| compound | symmetry | functional | result |
|---|---|---|---|
| C10H12O3 | No. 4 | r2SCAN+rVV10 | n-type DOS effective mass 5.1 m0; effective conduction band density of states (300 K) 2.9e+20 cm⁻³; ΔE to next CB 0.04 eV; mh* 11 m0; hole density-of-states effective mass 14 m0; effective density of states at the valence band edge at room temperature 1.3e+21 cm⁻³ |
| Na3Ag3P2 | R-3m | r²SCAN | r2SCAN band gap without spin-orbit coupling 0.59 eV |